Compound & Space group & Theory & Unit cell volume [Å³] & Number of atoms in the cell \\
\hline
Ti$_{5}$Cu intermetallic & P4/mmm, No. 123 & PBEsol & 94.36 & 6 \\